Computed values

CaVRh2 (space group P4/mmm) | r2SCAN meta-GGA | absorptive part of the interband relative permittivity at 0.5 eV 56 | absorptive part of the interband relative permittivity at 0.75 eV 41 | absorptive part of the interband relative permittivity at 1 eV 32 | absorptive part of the interband relative permittivity at 1.25 eV 29 | absorptive part of the interband relative permittivity at 1.5 eV 24 | absorptive part of the interband relative permittivity at 2 eV 29
Ru2GaB2 (space group I4/mmm) | r2SCAN meta-GGA | absorptive part of the interband relative permittivity at 3 eV 17 | absorptive part of the interband relative permittivity at 5 eV 11